First-principles data

compound, space group, system, method, phonon contribution to the resistivity at 77 K from Ziman's formula with the r2SCAN functional and any spin-orbit coupling (SOC) correction [uOhm cm]
C49 HfSi2, -, spin-orbit: if heavy, "the Boltzmann equation for a metal (r2SCAN, scaled by Ziman's formula, with PBEsol's spin-orbit correction)", 1.94
Hf3Tc2Tl, P4/mmm, -, "the Boltzmann equation for a metal (r2SCAN, scaled by Ziman's formula, with PBEsol's spin-orbit correction)", 4.54
Hf3InN, Cmcm, spin-orbit: if heavy, "the Boltzmann equation for a metal (r2SCAN, scaled by Ziman's formula, with PBEsol's spin-orbit correction)", 5.48
PbSc3Te6, C2/m, spin-orbit: if heavy, "the Boltzmann equation for a metal (r2SCAN, scaled by Ziman's formula, with PBEsol's spin-orbit correction)", 13.07